Calculated properties

LaLu0.375Sc0.625O3 (Pnma), random alloy / r2SCAN / formation energy: -3.81 eV per atom